Crystal  Space group  Functional  E above hull [meV per atom]  Cohesion energy [eV atom⁻¹]  DOS at EF [per eV per atom]  γ_band [mJ/(mol K²)]  Volumetric mass density [g/cm³]
Ga₂Zr₈C₃N₃  No. 164  r²SCAN  62  6.80  0.20  7.7  6.75
Y3Ag4Zn4  Immm  r²SCAN  64  3.00  0.61  15.9  7.18
CuRu₂Y₆  No. 71  r²SCAN  72  4.81  0.82  17.46  5.90
Ti8RhCu3  P4/mmm  r²SCAN  11  4.79  0.42  12.0  6.13
Al₂CuPd  No. 225  r²SCAN  23  4.36  0.20  1.84  6.84
Rh₂MgSr₃O₉  No. 164  r²SCAN  0.0  4.99  0.21  7.5  5.81
Al₂Cu₅Sc  No. 123  r²SCAN  94  4.07  0.33  6.16  6.40
Zn₄FeSc₅  No. 123  r²SCAN  41  3.38  0.84  19.7  4.97